First-principles data

With GFN1-xTB (tight binding), we obtain for NbWS4 [#10] (remark: doubtful: the cell and its end members may not have kept one structure) a mixing energy relative to NbS2 and WS2 in the P-3m1 structure of -28.44 meV/atom.